First-principles data

Pb4GeTe5 [I4] was studied in DFT (LDA), where its orientationally averaged effective hole mass (harmonic average) equals 0.159 m0.

NbW2Ir3 [P4/mmm] was studied in DFT-r2SCAN, where its E_f equals -0.40 eV/atom.

Within SOGGA11, tin at the magnesium position (Sn_Mg) (next to 2 Au, 4 Mg and 6 Pt) in Mg6Pt5Au [P2/m] (1/12 substitution) is found to have a DOS within ~0.4 eV of EF of 0.273 states/eV per atom.

Within r2SCAN+rVV10, MgPtBi [F-43m] is found to have a volumetric mass density of 10.66 g/cc, a cohesive energy of 4.07 eV/atom and a N(EF) of 0.37 per eV per atom.

Within DFT-r2SCAN, ordered BaZr0.5Ti0.5O3 [Fm-3m] is found to have a modulus of rigidity of 108 GPa, a Young's modulus of 267 GPa, a ν of 0.24, a volumetric mass density of 6.16 g/cc, a bulk modulus under hydrostatic loading of 172 GPa and an elastic anisotropy (universal index) of 0.00.

Within DFT-r2SCAN, Sc4AgAuGa2 [R-3m] is found to have a bulk modulus B0 of 94 GPa.

Within r2SCAN+rVV10, La4PTe3 [R-3m] is found to have an imaginary part of the interband dielectric function at 0.5 eV of 48, an imaginary part of the interband dielectric function at 0.75 eV of 12, an imaginary part of the interband dielectric function at 1 eV of 4.1, an imaginary part of the interband dielectric function at 1.25 eV of 2.7, an imaginary part of the interband dielectric function at 1.5 eV of 2.5 and an imaginary part of the interband dielectric function at 2 eV of 2.4.

Within r2SCAN + spin-orbit coupling, CsAlS3 [Cc] is found to have a valence-band spin-splitting energy of 0.00 meV and an energy separation of the spin-split conduction bands of 6 meV.

Within r2SCAN, from the Fermi surface, KHf2Zr4As3Te6 [Amm2] is found to have a ⟨ωp⟩ of 2.25 eV.

K2RuO3 [P6_3/m] was studied in DFT-r2SCAN, where its electron DOS effective mass equals 47 m0, its effective DOS Nc (T = 300 K) equals 8.2e+21 per cm³, its energy distance to the next-lowest conduction band with the same spin orientation equals 0.00 eV, its mdh* equals 29 m0, its effective DOS Nv (T = 300 K) equals 4e+21 per cm³ and its energy separation to the next valence band of the same spin equals 0.00 eV.

Within DFT-r2SCAN, CaMg5S6 [C2/m] (calculated at 600 K) is found to have a κ_lat (a axis) of 3.3 W/mK, a LTC along the b-axis of 3.1 W/mK and a c-axis phonon thermal conductivity kph of 3.4 W/mK.

Mg2ThSiN4 [P3121] was studied in DFT-r2SCAN, where its high-frequency dielectric constant ε∞ (r2SCAN) equals 5.73.

Within DFT-r2SCAN, UPd2Al3 [P6/mmm] is found to have a resistivity–mean free path product along the worst axis of 23.2 ×10⁻¹⁶ Ω m².

A neutral potassium vacancy (V_K) in K3AuTe [Pnma] (K-rich limit) was studied in DFT-r2SCAN, where its ΔEf equals 2.63 eV.

Sc4GeSe2S [P2/m] was studied in DFT-r2SCAN, where its elastic modulus c46 equals 18.8 GPa.

Within DFT-r2SCAN, the (010) SrMg2Ga2N4 surface [Cm] (outermost layer SrMg2Ga2N4, subsurface SrMg2Ga2N4, from the bulk band edges) is found to have a surface electron affinity χ of 2.19 eV.

Ti2IrPt [P4/mmm] was studied in DFT-r2SCAN, where its average interband ε₂ between 800 and 2500 nm equals 36.

TiGeO3 [R-3] was studied in r2SCAN+U+rVV10, where its first-order pressure coefficient of the electronic gap equals -76.1 meV/GPa, its calculated band-gap deformation potential dE_g/d ln V equals 2.09 eV, its calculated derivative of the smallest direct gap with respect to ln V equals 1.79 eV and its bulk modulus under hydrostatic loading equals 27.5 GPa.

Within r2SCAN+rVV10 shifted to the HSE06 gap, KYPaS4 [Imma] is found to have a RI at 589 nm (along a) of 2.09, a n (E ∥ b, λ = 589 nm) of 2.29 and an index of refraction for c-polarized light (589 nm) of 2.28.

Ti2CGe MAX phase [P6_3/mmc] (+1.5% biaxial (10-10) strain at constant perpendicular cell length) was studied in r2SCAN+D3(BJ)-ATM, where its DOS within ~0.2 eV of EF equals 0.401 states/eV per atom, its ΔE vs. the undeformed cell equals 7.609 meV per atom and its mean in-plane stress σ∥ (positive = tensile) equals 5.901 GPa.

The (011) surface of Y4Ni3Al [Pmm2] (ending in Ni over Al) was studied in DFT-r2SCAN, where its work function φ equals 3.68 eV.

Fm-3m Li2O(111) on Fd-3m ZnAl2O4(111) was studied in r2SCAN+rVV10, where its minimum distance across the interface d_min equals 1.71 angstrom.

HfTaW4 [F-43m] was studied in DFT-r2SCAN, where its CIE L* equals 80, its CIELAB a* (+ red, − green) equals 0.00, its b* value equals -2 and its CIELAB chroma equals 2.

NaCa4F10 [C2/m] was studied in r2SCAN shifted to the HSE06 gap, where its calculated E_onset − Eg equals 0.09 eV, its direct-transition absorption onset at α = 10 × 10⁴ cm⁻¹ equals 2.93 eV, its 589 nm absorption coefficient due to k-conserving transitions equals 0.00 per μm and its ideal PCE at 0.5 μm absorber thickness (direct transitions only) equals 5.7 %.

Within r2SCAN+D3(BJ), a two-dimensional (2D) nanosheet of ordered TiSnS0.5Se3.5 [Cm] (2-layer stack) is found to have a work function φ of 6.02 eV.

Within DFT-r2SCAN, MgCu2Al [Fm-3m] is found to have a Drude plasma frequency of 7.79 eV, a root mean square (RMS) electron velocity on the Fermi surface of 12.1 ×10⁵ m/s and a λ × ρ0 of 10.1 ×10⁻¹⁶ Ω m².

Within DFT-r2SCAN, D019 Ti3In is found to have a bulk modulus B0 of 116 GPa.

Within r2SCAN, of the electrons alone, at long wavelengths, HfGeO4 [I41/a] is found to have a birefringence magnitude of 0.058 and an index of refraction (n) of 2.083.

Conduction electrons in spinel magnesium orthogermanate was studied in HSE06 + spin-orbit coupling, where its 900 K Seebeck coefficient when doped to 1e+18 carriers per cubic centimeter equals -501 μV/K, its 900 K Seebeck coefficient when doped to 1e+19 carriers per cubic centimeter equals -306 μV/K and its 900 K Seebeck coefficient when doped to 1e+20 carriers per cubic centimeter equals -131 μV/K.

In2SnSe [I-42d] was studied in r2SCAN+rVV10, where its volumetric mass density equals 5.45 g/cc, its E_hull (compound itself excluded from the hull) equals 54 meV per atom, its cohesive energy equals 3.15 eV/atom and its N(EF) equals 0.00 per eV per atom.

Within DFT-HSE06, the calcium interstitial (Ca_i) in amorphous Si0.4N0.4O0.2 (mean across sites) (remark: this method missed its lab check in oxides; a learned potential made the glass; only 1 of 6 sites gave a value) is found to have a vertical (Franck–Condon) +1 → 0 transition level above the VBM of 4.37 eV and an Ec − E_vert(+1→0) of 0.77 eV.

Within DFT-r2SCAN, Sc2AlCrS6 [R3] is found to have a Pugh's ratio B/G of 2.24, a longitudinal sound velocity of 6.85 km s⁻¹, a transverse speed of sound of 3.62 km s⁻¹, a mean acoustic wave velocity of 4.05 km s⁻¹, a Debye temp. of 451 K and a theoretical minimum κL of 1.1 W/mK.